Simulation summary

crystal & symmetry & method & result \\
\hline
Pt2MnSi & Cmcm & r²SCAN & ε_2^inter(0.5 eV) 13; ε_2^inter(0.75 eV) 11; ε_2^inter(1 eV) 16; ε_2^inter(1.25 eV) 17; ε_2^inter(1.5 eV) 17; ε_2^inter(2 eV) 19 \\
BaPtSn₂Ge & No. 107 & r²SCAN & ε_2^inter(0.5 eV) 50; ε_2^inter(0.75 eV) 46; ε_2^inter(1 eV) 33; ε_2^inter(1.25 eV) 21; ε_2^inter(1.5 eV) 17; ε_2^inter(2 eV) 22 \\
ThB2C & R-3m & r²SCAN & ε_2^inter(3 eV) 12; ε_2^inter(5 eV) 8.5 \\
Sc₃AuAl₃Si₂ & No. 189 & r²SCAN & ε_2^inter(3 eV) 14; ε_2^inter(5 eV) 8.9 \\
CaYIrGe2 & C2/m & r²SCAN & ε_2^inter(3 eV) 13; ε_2^inter(5 eV) 8.6 \\
Mg6Cd2Ga & P-62m & r²SCAN & ε_2^inter(0.5 eV) 97; ε_2^inter(0.75 eV) 72; ε_2^inter(1 eV) 54; ε_2^inter(1.25 eV) 67; ε_2^inter(1.5 eV) 54; ε_2^inter(2 eV) 25 \\
Ca2Mg4Zn & R-3m & r²SCAN & ε_2^inter(3 eV) 4.9; ε_2^inter(5 eV) 1.9 \\
LaCu4P2 & R-3m & r²SCAN & ε_2^inter(0.5 eV) 0.50; ε_2^inter(0.75 eV) 6.5; ε_2^inter(1 eV) 9.6; ε_2^inter(1.25 eV) 14; ε_2^inter(1.5 eV) 19; ε_2^inter(2 eV) 19 \\
MgRhPt₂ & No. 65 & r²SCAN & ε_2^inter(3 eV) 9.7; ε_2^inter(5 eV) 5.5 \\
Pd₃Au₂B & No. 71 & r²SCAN & ε_2^inter(0.5 eV) 51; ε_2^inter(0.75 eV) 53; ε_2^inter(1 eV) 30; ε_2^inter(1.25 eV) 21; ε_2^inter(1.5 eV) 15; ε_2^inter(2 eV) 13 \\
K₃Mn₂O₈ & No. 166 & r2SCAN+U & ε_2^inter(3 eV) 2.5; ε_2^inter(5 eV) 3.5 \\
Ca2Pt7 & R-3m & r²SCAN & ε_2^inter(0.5 eV) 102; ε_2^inter(0.75 eV) 59; ε_2^inter(1 eV) 56; ε_2^inter(1.25 eV) 38; ε_2^inter(1.5 eV) 34; ε_2^inter(2 eV) 20 \\
Sr5Ag3 & I4/mcm & r²SCAN & ε_2^inter(3 eV) 3.2; ε_2^inter(5 eV) 2.2 \\
Cu₄Au₂Zn & No. 139 & r²SCAN & ε_2^inter(3 eV) 7.5; ε_2^inter(5 eV) 5.0 \\
TaPt₃Al₂ & No. 123 & r²SCAN & ε_2^inter(3 eV) 12; ε_2^inter(5 eV) 7.6 \\
BaNiAs & No. 62 & r2SCAN+rVV10 & ε_2^inter(3 eV) 6.9; ε_2^inter(5 eV) 5.2 \\
HfTi₄In & No. 65 & r²SCAN & ε_2^inter(3 eV) 15; ε_2^inter(5 eV) 6.7 \\
CrGa₂ & No. 123 & r²SCAN & ε_2^inter(3 eV) 22; ε_2^inter(5 eV) 11 \\
Sc₈GeP₃Se₄ & No. 166 & r²SCAN & ε_2^inter(3 eV) 8.3; ε_2^inter(5 eV) 9.5 \\
Ba₂Pd₄SnBi₃ & No. 115 & r2SCAN+rVV10 & ε_2^inter(3 eV) 8.6; ε_2^inter(5 eV) 6.8 \\
Cs₂KAg₂F₇ & No. 139 & r²SCAN & ε_2^inter(3 eV) 0.04; ε_2^inter(5 eV) 0.02 \\
ScZr₄Zn & No. 123 & r²SCAN & ε_2^inter(3 eV) 15; ε_2^inter(5 eV) 7.5 \\
Ti₂V₂W₃ & No. 166 & r²SCAN & ε_2^inter(0.5 eV) 89; ε_2^inter(0.75 eV) 59; ε_2^inter(1 eV) 43; ε_2^inter(1.25 eV) 30; ε_2^inter(1.5 eV) 25; ε_2^inter(2 eV) 20 \\
YHf2Ga4 & I4/mmm & r²SCAN & ε_2^inter(3 eV) 14; ε_2^inter(5 eV) 9.3 \\